{"compound": "Co2N", "space_group": "Pbcn", "method": "HSE06", "formation energy per atom [eV atom⁻¹]": 0.58}
{"compound": "YSc2Pd4Zn", "space_group": "R-3m", "method": "r2SCAN", "formation energy per atom [eV atom⁻¹]": -0.81}